HSE06 gives C on Al's site in amorphous HfAl2O5 (mean over sites) (remark: this method missed its lab check; a learned potential made the glass) a vertical (Franck–Condon) 0 → +1 transition level above the VBM of 2.08 eV, a vertical transition level (0 → +1), depth below the conduction band minimum of 3.65 eV, a vertical (Franck–Condon) -1 → 0 transition level above the VBM of 0.33 eV and a vertical transition level (-1 → 0), depth below the conduction band minimum of 5.45 eV.